Within r2SCAN+rVV10, Se₅TaTe₃W₃ (space group P3m1, #156) is found to have a density of states within about 0.4 eV of the Fermi level of 0.239 states/eV per atom.

Within DFT (PBEsol), AgAu₃Pd₂₀ (space group I4/mmm, #139) (under uniaxial strain of +2.4% in the [110] direction) is found to have a density of states within about 0.4 eV of the Fermi level of 1.461 states/eV per atom, an energy relative to the unstrained cell of 2.122 meV/atom and a uniaxial stress, positive in tension of 1.956 GPa.